Computed values

According to r²SCAN, Ba2ZnTaO6 [Fm-3m, #225] has an average volume of barium atoms by Bader partitioning of 21.3 Å3, an average volume of zinc atoms by Bader partitioning of 8.4 Å3, an average volume of tantalum atoms by Bader partitioning of 8.8 Å3 and an average volume of oxygen atoms by Bader partitioning of 12.7 Å3.
At the r²SCAN level, Ba2CaWN4 [Fddd, #70] shows an average volume of barium atoms by Bader partitioning of 25.3 Å3, an average volume of calcium atoms by Bader partitioning of 12.3 Å3, an average volume of tungsten atoms by Bader partitioning of 12.2 Å3 and an average volume of nitrogen atoms by Bader partitioning of 17.7 Å3.
At the r²SCAN level, HfTaMn [I4mm, #107] shows an average volume of hafnium atoms by Bader partitioning of 15.2 Å3, an average volume of tantalum atoms by Bader partitioning of 18.6 Å3 and an average volume of manganese atoms by Bader partitioning of 15.7 Å3.
According to r²SCAN, Nb4VIr5 [P4/mmm, #123] has an average volume of niobium atoms by Bader partitioning of 12.7 Å3, an average volume of vanadium atoms by Bader partitioning of 8.7 Å3 and an average volume of iridium atoms by Bader partitioning of 18.9 Å3.
At the r²SCAN level, Li4CeY3Se8 [R-3m, #166] shows an average volume of lithium atoms by Bader partitioning of 4.2 Å3, an average volume of cerium atoms by Bader partitioning of 20.4 Å3, an average volume of yttrium atoms by Bader partitioning of 15.1 Å3 and an average volume of selenium atoms by Bader partitioning of 37.2 Å3.
According to r²SCAN, CuO [P4_2/mmc, #131] has an average volume of copper atoms by Bader partitioning of 10.6 Å3 and an average volume of oxygen atoms by Bader partitioning of 11.0 Å3.
According to r²SCAN, Rh2Ga9 [Pc, #7] has an average volume of rhodium atoms by Bader partitioning of 18.5 Å3 and an average volume of gallium atoms by Bader partitioning of 15.8 Å3.
At the r²SCAN level, CaNi3Ge2 [P6/mmm, #191] shows an average volume of calcium atoms by Bader partitioning of 13.0 Å3, an average volume of nickel atoms by Bader partitioning of 14.7 Å3 and an average volume of germanium atoms by Bader partitioning of 15.9 Å3.
At the r2SCAN+rVV10 level, Ba4AsSBr2 [P2/m, #10] shows an average volume of barium atoms by Bader partitioning of 29.9 Å3, an average volume of arsenic atoms by Bader partitioning of 45.0 Å3, an average volume of sulfur atoms by Bader partitioning of 37.7 Å3 and an average volume of bromine atoms by Bader partitioning of 41.4 Å3.
At the r²SCAN level, ScRhAl5 [P4/mmm, #123] shows an average volume of scandium atoms by Bader partitioning of 11.5 Å3, an average volume of rhodium atoms by Bader partitioning of 36.4 Å3 and an average volume of aluminum atoms by Bader partitioning of 14.0 Å3.
At the r²SCAN level, TaNiB [P2_1/m, #11] shows an average volume of tantalum atoms by Bader partitioning of 12.0 Å3, an average volume of nickel atoms by Bader partitioning of 10.7 Å3 and an average volume of boron atoms by Bader partitioning of 9.9 Å3.
At the r²SCAN level, CaBi6O4(PO4)4 [P-1, #2] shows an average volume of calcium atoms by Bader partitioning of 11.9 Å3, an average volume of bismuth atoms by Bader partitioning of 18.1 Å3, an average volume of phosphorus atoms by Bader partitioning of 2.8 Å3 and an average volume of oxygen atoms by Bader partitioning of 14.4 Å3.